Simulation summary

r²SCAN predicts that NpFeSi [Pnma, orthorhombic] has a ρ_calc of 10.52 g/cm3, an energy relative to competing phases of -27 meV/atom, an atomization energy per atom of 5.00 eV atom⁻¹ and a D(EF) of 0.54 per eV per atom.
r²SCAN+U predicts that Li4Fe3MoO8 [R-3m, rhombohedral] has a ρ_calc of 4.63 g/cm3 and an energy relative to competing phases of 18 meV/atom.
r²SCAN+rVV10 predicts that AlBSe3 [Cc, monoclinic] has a ρ_calc of 4.54 g/cm3 and an atomization energy per atom of 4.16 eV atom⁻¹.
r²SCAN+rVV10 predicts that PdPtTe2 [R3m, rhombohedral] has a ρ_calc of 10.14 g/cm3, an atomization energy per atom of 4.22 eV atom⁻¹ and a D(EF) of 0.456 per eV per atom.
Experiment gives USn3 (Pm-3m) a density of 9.95 g/cm³ (L12). r²SCAN gives AuCu3-type USn3 a ρ_calc of 9.67 g/cm3, an energy relative to competing phases of -12 meV/atom, an atomization energy per atom of 4.06 eV atom⁻¹ and a D(EF) of 0.75 per eV per atom.
r²SCAN+U predicts that NaCuNiF6 [P42nm] has a ρ_calc of 4.16 g/cm3 and an energy relative to competing phases of 13 meV/atom.
GGA-PBEsol predicts that MoVC [P3m1, trigonal] has a ρ_calc of 7.700 g/cm3, a mean nearest-neighbour distance of 2.038 Å, a lattice parameter a of 2.955 Å, a cell length c of 4.533 Å and a mean Mo-site bond distance (CN = 3) of 2.094 Å.
GGA-PBE predicts that caesium platinide (Cs2Pt) [P63/mmc, hexagonal] has a ρ_calc of 6.34 g/cm3 and an atomization energy per atom of 2.31 eV atom⁻¹.